Calculated properties

Q: What does r²SCAN+rVV10 give for Hg5Se2Te3 (R3m)?
A: The calculated VBM–CBM gap is 0.00 eV.

Q: What does r2SCAN meta-GGA give for Li2AgTiF8 (Cmmm)?
A: The effective mass of electrons is 15.00 mₑ.

Task: estimate the PBEsol0 result for C3H5NTe2 (P-1) (external pressure of 1 GPa).
Answer: calculated lowest direct bandgap 3.467 eV

Task: estimate the r2SCAN meta-GGA result for GeSi6C (R3m) (external pressure of 5 GPa).
Answer: wavenumber of the lowest-lying optical phonon at the Brillouin zone centre (negative if imaginary) 87.62 cm⁻¹

Q: What does SCAN give for Ni9Al2Si (P4/mmm) (external pressure of 3 GPa)?
A: The density of states N(E) averaged over approximately EF ± 0.4 eV is 0.860 states/eV per atom.

Q: What does r2SCAN meta-GGA give for BaSr3Si2 (Pmc21)?
A: The formation energy relative to the convex hull is 4 meV per atom, the energy of cohesion is 3.26 eV per atom and the theoretical density is 3.63 g cm⁻³.

Q: What does r²SCAN+U+rVV10 give for MnIn2Br4 (Fddd)?
A: The electron effective mass for density of states calculations is 1.8 mₑ, the conduction band effective density of states Nc at 300 K is 6.1e+19 per cm³, the separation between the lowest conduction band and the next one of the same spin is 0.01 eV, the hole eff. mass is 3.3 mₑ, the density of states effective mass of holes is 4.4 mₑ and the NV (300 K) is 2.3e+20 per cm³.

Q: What does DFT (PBEsol) give for the Ti2Si (312) surface (I4/mcm)?
A: The workfunction is 3.96 eV.

Q: What does r2SCAN meta-GGA give for Mn3CoAsP3 (Pm)?
A: The electron occupation of the 4p subshell per arsenic atom is 3.6, the band center ε_4p − EF of occupied As states is -4.56 eV, the electron occupation of the 3p subshell per phosphorus atom is 3.7 and the band center ε_3p − EF of occupied P states is -4.76 eV.

Task: estimate the r2SCAN meta-GGA result for Mg2AgSn2 (Cmmm).
Answer: average Bader volume per Mg atom 6.9 Å^3, average Bader volume per Ag atom 32.4 Å^3 and average Bader volume per Sn atom 32.6 Å^3

Q: What does r²SCAN+U give for MnHf(AsO4)2 (I-4m2) (T = 300 K)?
A: The κL along a is 6.7 W/(m K), the lattice thermal conductivity along the b axis is 6.7 W/(m K) and the κ_lat (c axis) is 8.0 W/(m K).

Q: What does DFT (PBEsol) give for ordered Mg0.4Hg0.6S0.2Te0.8 (R3m)?
A: The wavenumber of the lowest-lying optical phonon at the Brillouin zone centre (negative if imaginary) is 14.45 cm⁻¹.